First-principles data

We ran r2SCAN+rVV10 on amorphous Hf0.7Zr0.19Nb0.11O2.055 (remark: a learned potential made the glass) and found that its material density is 8.16 g/cm^3.

When CdMg4O5 (I4/m) is calculated with r2SCAN, the D_calc is 4.75 g/cm^3, the signed distance to the hull of all other phases (positive above) is 72 meV/atom and the atomization energy per atom is 4.77 eV per atom.

We ran r2SCAN+rVV10 on Cu2HgBeO5 (P1) and found that its D_calc is 7.50 g/cm^3, its signed distance to the hull of all other phases (positive above) is 83 meV/atom and its atomization energy per atom is 4.08 eV per atom.

When rocksalt gallium arsenide is calculated with r2SCAN, the D_calc is 6.349 g/cm^3, the mean nearest-neighbour distance is 2.664 Å, the lattice parameter a is 5.329 Å and the average of the 6 shortest interatomic distances from the As site is 2.664 Å. In experiments on GaAs (cubic, F-43m), the density is 5.32 g/cm³ (298 K).

We ran r2SCAN on PdPtTa2 (Cmmm) and found that its D_calc is 17.12 g/cm^3, its mean nearest-neighbour distance is 2.797 Å, its lattice parameter a is 5.614 Å, its cell length b is 8.195 Å, its lattice parameter c is 2.797 Å and its average of the 12 shortest interatomic distances from the Ta site is 2.834 Å.

When bismuth oxide (C2/c) is calculated with r2SCAN+rVV10, the D_calc is 8.96 g/cm^3, the signed distance to the hull of all other phases (positive above) is 24 meV/atom and the atomization energy per atom is 4.05 eV per atom. Measurements on Bi2O3 (P21/c) find a cohesive energy of 3.61 eV per atom (heats of formation). Measurements on Bi2O3 (monoclinic, P21/c) find a density of 9200 kg/m³.

We ran r2SCAN+rVV10 on SnLa2S5 (Pbam) and found that its D_calc is 5.14 g/cm^3, its signed distance to the hull of all other phases (positive above) is -30 meV/atom and its atomization energy per atom is 5.24 eV per atom.

When Ni3NaO6 (Cmcm) is calculated with r2SCAN+U+rVV10, the D_calc is 4.34 g/cm^3 and the signed distance to the hull of all other phases (positive above) is 33 meV/atom.

We ran r2SCAN on CuZnCr4Se8 (F-43m) and found that its D_calc is 5.62 g/cm^3, its signed distance to the hull of all other phases (positive above) is 5 meV/atom, its atomization energy per atom is 3.61 eV per atom and its electronic DOS g(EF) is 0.36 per eV per atom.

When amorphous Se0.75As0.25 is calculated with a learned potential, the mass density ρm is 4.202 g/cm^3, the atomic density is 32.458 atoms/nm³ and the average coordination number Z is 2.252.

When GaNi (P6/mmm) is calculated with r2SCAN, the D_calc is 7.69 g/cm^3, the signed distance to the hull of all other phases (positive above) is -5 meV/atom, the atomization energy per atom is 4.14 eV per atom and the electronic DOS g(EF) is 0.37 per eV per atom.

When RuAuF6 (R-3) is calculated with r2SCAN (remark: elastically unstable), the D_calc is 5.89 g/cm^3.

We ran r2SCAN on CaSc2SiS2 (Cmcm) and found that its D_calc is 3.16 g/cm^3, its signed distance to the hull of all other phases (positive above) is 37 meV/atom, its atomization energy per atom is 5.24 eV per atom and its electronic DOS g(EF) is 0.31 per eV per atom.

When Sc3Ga5TaO14 (P321) is calculated with r2SCAN, the D_calc is 5.64 g/cm^3, the signed distance to the hull of all other phases (positive above) is 198 meV/atom, the atomization energy per atom is 5.80 eV per atom and the electronic DOS g(EF) is 0.09 per eV per atom.

When InPF6 (R-3) is calculated with r2SCAN, the D_calc is 3.74 g/cm^3, the signed distance to the hull of all other phases (positive above) is 31 meV/atom and the atomization energy per atom is 4.01 eV per atom.

We ran r2SCAN on LaCa3As3 (R3c) and found that its D_calc is 4.33 g/cm^3, its signed distance to the hull of all other phases (positive above) is 5 meV/atom and its atomization energy per atom is 4.19 eV per atom.

We ran PBEsol on Pt3Mn2 (I4/mmm) (remark: not the ground state) and found that its D_calc is 16.04 g/cm^3, its mean nearest-neighbour distance is 2.641 Å, its lattice parameter a is 2.819 Å, its lattice parameter c is 18.11 Å and its average of the 12 shortest interatomic distances from the Mn site is 2.710 Å.

We ran PBEsol on Al3InAs4 (P3m1) and found that its D_calc is 4.257 g/cm^3, its mean nearest-neighbour distance is 2.480 Å, its lattice parameter a is 4.077 Å, its lattice parameter c is 13.43 Å and its average of the 4 shortest interatomic distances from the As site is 2.505 Å.

When amorphous Hf70Sc18Al12 oxynitride with 50% N is calculated with r2SCAN+rVV10 (remark: a learned potential made the glass), the material density is 8.45 g/cm^3.

We ran r2SCAN+rVV10 on Au3RhSb2 (Pbam) and found that its D_calc is 12.68 g/cm^3, its signed distance to the hull of all other phases (positive above) is 249 meV/atom, its atomization energy per atom is 3.82 eV per atom and its electronic DOS g(EF) is 0.43 per eV per atom.

We ran r2SCAN+rVV10 on ZrS2 (C2/m) and found that its D_calc is 3.54 g/cm^3, its signed distance to the hull of all other phases (positive above) is 29 meV/atom and its atomization energy per atom is 5.81 eV per atom. In the lab, ZrS2 (P-3m1) shows a cohesive energy of 5.98 eV per atom (heats of formation). In the lab, ZrS2 (hexagonal, P-3m1) shows a density of 3.87 g/cm³.

When delafossite YCuO2 (R-3m) is calculated with r2SCAN+U, the D_calc is 4.99 g/cm^3 and the signed distance to the hull of all other phases (positive above) is 16 meV/atom.

We ran r2SCAN on Ti5Si4 (P41212) and found that its D_calc is 4.30 g/cm^3, its signed distance to the hull of all other phases (positive above) is -21 meV/atom, its atomization energy per atom is 5.50 eV per atom and its electronic DOS g(EF) is 0.60 per eV per atom. As measured, it has a density of 4.25 g/cm³ (tetragonal).

We ran r2SCAN+rVV10 on amorphous Si0.4Al0.31Hf0.29OxNy (N/(N+O) = 0.1) (remark: a learned potential made the glass) and found that its material density is 4.77 g/cm^3.